r2SCAN+U gives ZnCoFeO₄ (Imma, no. 74) a volume of the unit cell of 296.5 Å³ and a number of atoms in the cell of 28. optPBE-vdW gives SrN₆ (Fddd, no. 70) a volume of the unit cell of 854.9 Å³ and a number of formula units Z of 8. r2SCAN+rVV10 gives Aurivillius-phase barium bismuth niobate a volume of the unit cell (Z = 2) of 378.3 Å³. PET-OMat-S (machine-learned potential) predicts that CaGa₂SiN₄ (I4̄2m, no. 121) has a volume of the unit cell of 193.2 Å³, a number of formula units Z of 2 and a volume per atom of 12.07 Å³. PET-OMat-S (machine-learned potential) gives Co3SeSi2S (R3m) a volume of the unit cell (hexagonal axes, 21 atoms) of 278.2 Å³. DFT (PBEsol) predicts that Ti3RuRh2 (P4/mmm) has a volume of the unit cell (Z = 1) of 86.04 Å³. r2SCAN meta-GGA predicts that Ba₅ScO₆ (C2/m, no. 12) has a volume of the unit cell of 450.5 Å³ and a number of formula units Z of 2. r2SCAN meta-GGA gives Ca2ZnO3 (Immm) a volume of the unit cell (12 atoms) of 154.0 Å³ and a volume per atom of 12.83 Å³. DFT (PBE) predicts that Fe₃Co₂Pt (P4/mmm, no. 123) has a volume of the unit cell of 73.88 Å³ and a number of atoms in the cell of 6. DFT (PBE) gives Fe₉Ni₃C₅ (P6̄2m, no. 189) a volume of the unit cell of 155.2 Å³ and a number of formula units Z of 1. r2SCANh gives AuSc31Se32S16 (C2/m) a volume of the unit cell (160 atoms) of 3722 Å³. r2SCAN+rVV10 gives NaTlTeCl₆ (P312, no. 149) a volume of the unit cell of 275.8 Å³, a number of atoms in the cell of 9 and a volume per atom of 30.64 Å³.